{"compound": "Cu2PdSc2", "space_group": "P4/mbm", "method": "PET-OMat-S (machine-learned potential)", "unit cell volume (10 atoms) [Å³]": 168.2}
{"compound": "Be2Si2P3As", "space_group": "C2", "method": "SCAN+rVV10", "unit-cell volume (16 atoms) [Å³]": 272.5}
{"compound": "AlAgMg", "space_group": "Cmcm", "method": "DFT-PBEsol", "unit cell volume [Å³]": 219.7, "number of atoms in the cell": 12}
{"compound": "NaSH", "space_group": "P21/m", "method": "DFT (r2SCAN)", "unit cell volume [Å³]": 101.9, "number of atoms in the cell": 6}